Calculations on cubic Ra2YbAmO6 (Fm-3m) with r2SCAN yield an Am–O nearest-neighbor distance of 2.13 Å, an Yb–O nearest-neighbor distance of 2.21 Å and a Ra–O nearest-neighbor distance of 3.07 Å.
With r2SCAN, we obtain for monoclinic Cu2O2F (C2/c) a Cu–O nearest-neighbor distance of 1.84 Å and a Cu–F nearest-neighbor distance of 1.92 Å.
Calculations on trigonal Rb3Ag2MnCl9 (P-3m1) with r²SCAN+U+rVV10 yield a Mn–Cl nearest-neighbor distance of 2.44 Å, an Ag–Cl nearest-neighbor distance of 2.53 Å and a Rb–Cl nearest-neighbor distance of 3.53 Å.
With r2SCAN, we obtain for monoclinic Zn (zinc) (C2/m) a dNN(Zn–Zn) of 2.58 Å.